Simulation summary

r²SCAN predicts that Sc₄GaC₂Bi (P6̄m2) has a Sc 3d partial density of states at the Fermi level per eV per Sc atom of 0.32, a Ga 4s partial density of states at the Fermi level per eV per Ga atom of 0.035, a Ga 4p partial density of states at the Fermi level per eV per Ga atom of 0.30, a C 2p partial density of states at the Fermi level per eV per C atom of 0.016, a Bi 6s partial density of states at the Fermi level per eV per Bi atom of 0.015 and a Bi 6p partial density of states at the Fermi level per eV per Bi atom of 0.29.
r²SCAN predicts that IrPtZn₅ (P4/mmm) has a volume per atom of 15.2 Å^3/atom.
r²SCAN gives Li2Ag3PuO6 (C2/m) (at 300 K) a third-order anharmonic force in classically sampled thermal configurations as a percent of the harmonic force of 17, a percentage of the inverse lifetime of heat-carrying phonons due to four-phonon collisions of 20 and a 100 × κC/(κP + κC) of 5.
PBEsol gives a NbNi₂Al₃(110) slab (P4/mmm) (8.1 Å film) a workfunction of 4.54 eV.